DFT results

CsCl-type MgPd
functional: r²SCAN
energy of formation: -0.72 eV/atom

BaPd2As2 in P4/mmm
functional: r²SCAN
volume: 22.3 Å³/atom

hcp Zn in P63/mmc, +2.4% (0001) biaxial strain
functional: GGA-PBEsol
resistivity from phonons at 300 K (in the basal plane): 7.887 μΩ cm
resistivity from phonons at 300 K (along c): 4.959 μΩ cm
electron-phonon coupling constant λ: 0.468
electrons' mean free path at 300 K: 13.83 nm
experiment: unstrained Zn (P63/mmc): resistivity 6 μΩ cm (along c, heading says room temperature, text says near 0 C); unstrained Zn (hcp, P63/mmc): electron–phonon coupling constant 0.38; unstrained Zn (hexagonal, P63/mmc): resistivity 5.9 μΩ cm (single crystal, in the basal plane, 298 K)

Cs3Au3As2 in R-3m
functional: GGA-PBE
volume: 35.5 Å³/atom